Computed values

melt-quenched amorphous Ge–Si–Se–S (16 at.% Ge, 24 at.% Si, 16 at.% Se and 44 at.% S)
functional: r²SCAN+rVV10
remark: a learned potential made the glass
S_vib at room temperature: 3.64 k_B per atom
zero point energy EZP: 45.9 meV per atom

TaNb2Au (P4mm)
functional: r2SCAN meta-GGA
energy above hull (E_hull): 62 meV per atom
cohesive energy per atom: 6.13 eV per atom
density of states at the Fermi energy: 0.82 per eV per atom
band-structure Sommerfeld coefficient γ_band: 7.72 mJ/(mol K²)
ρ: 13.16 g cm⁻³
formation energy with SOC: -0.094 eV per atom